NaLi3Te2 (P-4m2, no. 115) / DFT (r2SCAN) / volume of the conventional unit cell: 151.8 Å³ / number of formula units Z: 1
ScAlO3 (P63cm) / DFT (r2SCAN) / unit cell volume (Z = 6): 307.2 Å³
YAl (Cmcm, no. 63) / BEEF-vdW / unit cell volume (Z = 4): 196.1 Å³ / volume per atom: 24.51 Å³
ZnCdTiSnO6 (R3, no. 146) / DFT (LDA) / cell volume (hexagonal axes): 336.9 Å³ / number of atoms in the cell: 30 / volume per atom: 11.23 Å³
NbRh7 (Fm-3m) / GFN1-xTB (tight binding) / volume of the unit cell: 449.4 Å³ / number of formula units Z: 4
Si2GeN4 (I-42d, no. 122) / PET-MAD-S 1.6 (machine-learned potential) / volume of the conventional unit cell: 281.8 Å³ / number of atoms in the cell: 28
Sr2CuO2ClBr (I4mm, no. 107) / MACE-MPA-0 (machine-learned potential) / volume of the unit cell: 278.3 Å³ / number of formula units Z: 2
Sc3H2FBr3I3 (Cm, no. 8) / vdW-DF-cx / cell volume V (Z = 2): 523.6 Å³
Lu2PtSi (Amm2, no. 38) / DFT (r2SCAN) / unit cell volume (8 atoms): 165.7 Å³
NaCl-type yttrium arsenide / DFT-PBEsol / cell volume V: 189.7 Å³ / number of atoms in the cell: 8
InGa3N2As2 (P3m1) / HISS / cell volume: 138.8 Å³ / number of atoms in the cell: 8
YMgRh2Ge2 (P-3m1, no. 164) / DFT (r2SCAN) / unit cell volume: 104.6 Å³ / number of atoms in the cell: 6 / volume per atom: 17.44 Å³